DFT results

Compound	Space group	System	Functional	Remark	Result
V2GaC	P63/mmc	at 300 K	r²SCAN	metallic, and in good metals electrons carry most of the heat; the lattice part leaves out scattering by electrons, so may be too high	electronic thermal conductivity by Wiedemann Franz at 300 K 34 W/(m K); lattice thermal conductivity (a) 26 W/(m K); lattice thermal conductivity (b) 26 W/(m K); lattice thermal conductivity (c) 14 W/(m K)
Ge0.36Se0.14S0.5 glass	-	-	r2SCAN+rVV10	a learned potential made the glass; its conductivities tend to be high	Cahill-Pohl minimum thermal conductivity at 300 K 0.36 W/(m K); Cahill-Pohl minimum thermal conductivity at high temperature 0.37 W/(m K); longitudinal speed of sound 2.82 km/s; transverse speed of sound 1.62 km/s